Simulation summary

r2SCAN+rVV10 run on Hg2NbBr5 (space group I4mm) finished: DOS(EF) = 0.22 per eV per atom
r2SCAN+U run on AgNiTc2O8 (space group C2/m) finished: DOS(EF) = 0.35 per eV per atom
DFT (r2SCAN) run on NiPd4Pt3 (space group I4/mmm) finished: DOS(EF) = 1.12 per eV per atom
DFT (r2SCAN) run on Bi3Rh4SnSr2 (space group P-4m2) finished: DOS(EF) = 0.55 per eV per atom
DFT (r2SCAN) run on Ge3La2MnNi4 (space group P-4m2) finished: DOS(EF) = 0.55 per eV per atom
DFT (r2SCAN) run on Ge4Ta3Ti3 (space group Amm2) finished: DOS(EF) = 0.33 per eV per atom
DFT (r2SCAN) run on Nb2Pd9Y (space group I4/mmm) finished: DOS(EF) = 0.31 per eV per atom
DFT (r2SCAN) run on ScZr2As3 (space group C2/m) finished: DOS(EF) = 0.35 per eV per atom